Computed values

r2SCAN predicts that ThRh2 (P63/mmc, hexagonal) has an average on-site force constant of Th of 136 N/m and an average on-site force constant of Rh of 72 N/m.
LDA predicts that LaZn2GeC (Cmcm, orthorhombic) (-0.8% (001) biaxial strain) has a DOS within ~0.2 eV of E_F of 0.422 states/eV per atom.